First-principles data

At the r2SCAN+rVV10 level, As2TeSe2 (space group R-3m, rhombohedral) (remark: has imaginary modes; without LO-TO splitting) shows a top optical phonon of 231 cm⁻¹.